First-principles data

Na2Ba6Ru2V2O17 (P63/mmc) was studied in DFT-r2SCAN, where its Weiss temperature θW equals -277 K.
ScCoBi (F-43m) was studied in DFT-r2SCAN, where its Weiss temperature θW equals -28 K.
Within DFT-r2SCAN, Al2Cr3CuS8 (R3m, rhombohedral) is found to have a Weiss temperature θW of 53 K.
ScTi (Pbcm, orthorhombic) was studied in DFT-r2SCAN (remark: The state that began with all its spins parallel has lost its moments, and lies 20 meV per spin above this order in r2SCAN, which is far less than parallel spins do in the model. So its spins don't follow the model, and none of these values can be relied on), where its Weiss temperature θW equals -199 K and its spin wave (SW) bandwidth WSW equals 473 meV.
InSe8V6 (P-1, triclinic) was studied in DFT-r2SCAN, where its Weiss temperature θW equals -346 K.
Ag6CaF12 (P1, triclinic) was studied in DFT-r2SCAN, where its Weiss temperature θW equals -28 K.
Within r2SCAN+U+rVV10, MnC6O6N2H6S2F6 (P-1, triclinic) is found to have a Weiss temperature θW of -1.2 K.
Within DFT-r2SCAN, Co2RhSi2 (P4/mbm, tetragonal) is found to have a Weiss temperature θW of 73 K.
Within r2SCAN+U, CuO8S2Tl (P-3, trigonal) is found to have a Weiss temperature θW of 69 K.
As4Fe3H2KO16 (C2/c, monoclinic) was studied in r2SCAN+U, where its Weiss temperature θW equals -175 K.
Within r2SCAN+U, FeO6SbZr (P312, trigonal) is found to have a Weiss temperature θW of -17 K.
Within r2SCAN+U, C2FeKO6 (R-3, rhombohedral) is found to have a Weiss temperature θW of -90 K.